Ni₃PdSi₄ (space group P2₁/m); r²SCAN; avg. Bader charge (Ni): -0.45 e; avg. Bader charge (Pd): -0.78 e; avg. Bader charge (Si): 0.53 e
Sc2Au3In (space group P-3m1); r²SCAN; avg. Bader charge (Sc): 1.66 e; avg. Bader charge (Au): -1.25 e; avg. Bader charge (In): 0.43 e
Ho3Co2Ge3 (space group Cmcm); r²SCAN; avg. Bader charge (Ho): 1.51 e; avg. Bader charge (Co): -0.54 e; avg. Bader charge (Ge): -1.15 e
Fe₂Rh₅Pt₅ (space group C2/m); r²SCAN; avg. Bader charge (Fe): 0.93 e; avg. Bader charge (Rh): 0.02 e; avg. Bader charge (Pt): -0.40 e
NaInUCl6 (space group P-31c); r2SCAN+U; avg. Bader charge (Na): 0.89 e; avg. Bader charge (In): 0.86 e; avg. Bader charge (U): 2.44 e; avg. Bader charge (Cl): -0.70 e
Ag₅ZnGa₈ (space group I4̄); r²SCAN; avg. Bader charge (Ag): -0.21 e; avg. Bader charge (Zn): 0.02 e; avg. Bader charge (Ga): 0.13 e
Sr₃Pt₂Au₂Ge₄ (space group Immm); r²SCAN; avg. Bader charge (Sr): 1.44 e; avg. Bader charge (Pt): -0.91 e; avg. Bader charge (Au): -1.04 e; avg. Bader charge (Ge): -0.11 e
Sr₃Pd₄Al₇ (space group C2/m); r²SCAN; avg. Bader charge (Sr): 1.35 e; avg. Bader charge (Pd): -2.44 e; avg. Bader charge (Al): 0.82 e
MgNiAu₂O₆ (space group C2/c); r2SCAN+U; avg. Bader charge (Mg): 1.77 e; avg. Bader charge (Ni): 1.44 e; avg. Bader charge (Au): 1.29 e; avg. Bader charge (O): -0.96 e
Sr₂Ag₄In₃Ga (space group P4̄m2); r²SCAN; avg. Bader charge (Sr): 1.41 e; avg. Bader charge (Ag): -0.65 e; avg. Bader charge (In): -0.03 e; avg. Bader charge (Ga): -0.12 e
CaVSeO₆ (space group P3̄1c); r²SCAN; avg. Bader charge (Ca): 1.69 e; avg. Bader charge (V): 2.21 e; avg. Bader charge (Se): 2.88 e; avg. Bader charge (O): -1.13 e
NaFeTiO₄ (space group Pmc2₁); r2SCAN+U; avg. Bader charge (Na): 0.88 e; avg. Bader charge (Fe): 1.92 e; avg. Bader charge (Ti): 2.37 e; avg. Bader charge (O): -1.29 e
CaSn₂S₄ (space group Ama2); r2SCAN+rVV10; avg. Bader charge (Ca): 1.56 e; avg. Bader charge (Sn): 1.33 e; avg. Bader charge (S): -1.05 e
K₂PtP₂ (space group Cmcm); r2SCAN+rVV10; avg. Bader charge (K): 0.78 e; avg. Bader charge (Pt): -0.46 e; avg. Bader charge (P): -0.55 e
SrPtGa₂ (space group Cmcm); r²SCAN; avg. Bader charge (Sr): 1.41 e; avg. Bader charge (Pt): -1.46 e; avg. Bader charge (Ga): 0.03 e
Co₂IrO₆ (space group P4₂/mnm); r2SCAN+U; avg. Bader charge (Co): 1.60 e; avg. Bader charge (Ir): 2.22 e; avg. Bader charge (O): -0.90 e
C4H4ON2S (space group P-1); r2SCAN+rVV10; avg. Bader charge (C): 0.66 e; avg. Bader charge (H): 0.33 e; avg. Bader charge (O): -1.24 e; avg. Bader charge (N): -1.34 e; avg. Bader charge (S): -0.04 e
C₃₆H₃₄N₂ (space group P1̄); r2SCAN+rVV10; avg. Bader charge (C): 0.04 e; avg. Bader charge (H): 0.03 e; avg. Bader charge (N): -1.35 e
PbTe (space group Pm-3m); r2SCAN+rVV10; avg. Bader charge (Pb): 0.73 e; avg. Bader charge (Te): -0.73 e
YMgSi₃ (space group Cmcm); r²SCAN; avg. Bader charge (Y): 1.61 e; avg. Bader charge (Mg): 1.60 e; avg. Bader charge (Si): -1.07 e
PbMgF₄ (space group Cmc2₁); r²SCAN; avg. Bader charge (Pb): 1.64 e; avg. Bader charge (Mg): 1.79 e; avg. Bader charge (F): -0.86 e
Sr₂PdCu₂ (space group C2/m); r²SCAN; avg. Bader charge (Sr): 1.32 e; avg. Bader charge (Pd): -1.16 e; avg. Bader charge (Cu): -0.74 e
Sc₂Ni₁₇ (space group R3̄m); r²SCAN; avg. Bader charge (Sc): 1.70 e; avg. Bader charge (Ni): -0.20 e
Ni₃Sb (space group Pm3̄m); r²SCAN; avg. Bader charge (Ni): -0.10 e; avg. Bader charge (Sb): 0.30 e